## Sr2CaSnSe4 (Cmmm, no. 65)
r2SCAN results
unit-cell volume (16 atoms): 465.4 Å³

## Nb3W4Mo (I4/mmm, no. 139)
r2SCAN results
unit-cell volume: 529.6 Å³
number of atoms in the cell: 32
volume per atom: 16.55 Å³

## Al3PO7 (R3m)
PBEsol+D3(BJ) results
unit-cell volume (hexagonal axes, 33 atoms): 333.4 Å³

## CoF2 (P42/mnm)
PBEsol results
unit-cell volume (6 atoms): 68.27 Å³

## Eu2VMoO6 (P-1, no. 2)
r2SCAN+U results
unit-cell volume (10 atoms): 121.6 Å³

## β-BiFeO3 (Pnma, no. 62)
r2SCAN results
remark: not the ground state; doubtful
unit-cell volume (20 atoms): 241.8 Å³

## LaScTa2O8 (P2)
PBE results
unit-cell volume (12 atoms): 157.7 Å³

## Mn3As (Cmcm, no. 63)
r2SCAN results
unit-cell volume: 244.6 Å³
number of formula units Z: 4
volume per atom: 15.29 Å³

## K2LiCuTe2 (P-6m2, no. 187)
r2SCAN+rVV10 results
unit-cell volume: 173.8 Å³
number of formula units Z: 1

## Na2TaO3 (C2/m, no. 12)
PET-OMat-S (machine-learned potential) results
unit-cell volume (24 atoms): 289.2 Å³

## Mn2CoNi (Cmmm, no. 65)
PET-OMat-S (machine-learned potential) results
unit-cell volume: 84.82 Å³
number of atoms in the cell: 8

## Pd12AuSn3 (P4/mmm, no. 123)
PBEsol results
unit-cell volume (16 atoms): 248.8 Å³